Calculated properties

When tetragonal Al1 Cu2 (I4/mmm) is calculated with DFT (r2SCAN), the cell volume V (6 atoms) is 73.56 Å³.

We ran DFT (r2SCAN) on tetragonal In1 Ir4 Si3 Y2 (P-4m2) and found that its cell volume V is 175.4 Å³ and its number of formula units Z is 1.

We ran DFT (PBE) on rhombohedral Na1 S1 Sc1 Te1 (R3m) and found that its cell volume V (hexagonal axes, Z = 3) is 293.5 Å³.

We ran DFT (PBE) on monoclinic Ge2 S1 Te1 (Cm) and found that its cell volume V is 198.4 Å³, its number of formula units Z is 2 and its volume per atom is 24.81 Å³.